Calculated properties

At the HSE06 level, YRhIn₂ (Cmcm, orthorhombic) shows a volume of the conventional unit cell of 345.9 Å³ and a number of formula units Z of 4.
At the r²SCAN+rVV10 level, C₆H₈F₁₂N₄Ta₂ (P2₁/c, monoclinic) shows a volume of the conventional unit cell of 697.6 Å³ and a number of formula units Z of 2.
According to PET-OMat-S (machine-learned potential), SrCaZn₂Sn₂ (C2/m, monoclinic) has a volume of the conventional unit cell of 320.2 Å³ and a number of formula units Z of 2.
At the PET-OMat-S (machine-learned potential) level, VZr₂CN₂ (P3m1, trigonal) shows a volume of the conventional unit cell (6 atoms) of 67.42 Å³.
At the PET-OMAD-S (machine-learned potential) level, YSn2N3 (I4/mmm) shows a volume of the conventional unit cell of 169.4 Å³, a number of atoms in the cell of 12 and a volume per atom of 14.12 Å³.
At the PBEsol level, TiVO4 (Cmmm) shows a volume of the conventional unit cell (12 atoms) of 120.4 Å³ and a volume per atom of 10.03 Å³.
According to MACE-MPA-0 (machine-learned potential), CrB-type ZrNi has a volume of the conventional unit cell (8 atoms) of 134.7 Å³.
According to PBEsol, rock-salt YS (Fm-3m) has a volume of the conventional unit cell (8 atoms) of 162.6 Å³.